Calculated properties

With DFT (r2SCAN), we obtain for BaCuIn3 (space group I4mm) a density of states at the Fermi level of 0.40 per eV per atom.
With DFT (r2SCAN), we obtain for YbO (space group Fm-3m) a density of states at the Fermi level of 0.51 per eV per atom.
Calculations on Y3RhCu2 (space group P4/mmm) with DFT (r2SCAN) yield a density of states at the Fermi level of 0.67 per eV per atom.
Calculations on SmCuGa3 (space group I4mm) with DFT (r2SCAN) yield a density of states at the Fermi level of 0.25 per eV per atom.
With DFT (r2SCAN), we obtain for Au2Zn2Ga (space group Pmmn) a density of states at the Fermi level of 0.29 per eV per atom.
With DFT (r2SCAN), we obtain for Zr8Ni3Au (space group C222) a density of states at the Fermi level of 0.92 per eV per atom.
With DFT (r2SCAN), we obtain for MnAg3Au4 (space group I4/mmm) a density of states at the Fermi level of 0.28 per eV per atom.
Calculations on BaAuInAl2 (space group I4mm) with DFT (r2SCAN) yield a density of states at the Fermi level of 0.38 per eV per atom.